Calculated properties

Formula  Symmetry  Case  Method  Remark  Result
LaWBO6  P21  -  r²SCAN  without LO-TO splitting  highest zone-center phonon 1464 cm⁻¹
EuAgIn  Imm2  -  r²SCAN  -  volume 26.1 Å³ per atom
wurtzite beryllium oxide  -  H–vacancy defect pair (H_{i}–v_{Be})  r²SCAN  -  transition level above valence band (+1/0) 0.25 eV; transition level above valence band (0/-1) 0.96 eV; transition level above valence band (-1/-3) 7.06 eV
pyrochlore ytterbium ruthenate  -  (111) facet, top layer 3 O, then YbRu3  r²SCAN  -  work function 3.85 eV